{"formula": "ordered Mg0.2Cd0.8S", "sg": "#82", "case": "cadmium-site vacancy (V_Cd), in the growth that favours it most", "xc": "r2SCAN+rVV10 with HSE06 band edges", "remark": "further charges may be stable", "formation energy with Fermi level in mid gap [eV]": 2.34}
{"formula": "Cu3 Sb4 Tb3", "sg": "#220", "case": "substitutional carbon on the antimony site (C_Sb), in the growth that favours it most", "xc": "r2SCAN with HSE06 band edges", "formation energy with Fermi level in mid gap [eV]": 4.38}
{"formula": "Mg4ZnSe5", "sg": "R3m", "case": "Zn on Mg's site, site 3a at 0 0 0.4, in the growth that favours it most", "xc": "r2SCAN+rVV10 with HSE06 band edges", "formation energy with Fermi level in mid gap [eV]": 0.02}
{"formula": "dolomite-type MgSn(BO3)2", "case": "antisite magnesium on the tin sublattice (Mg_Sn), in the growth that favours it most", "xc": "r2SCAN with HSE06 band edges", "remark": "further charges may be stable", "formation energy with Fermi level in mid gap [eV]": 1.58}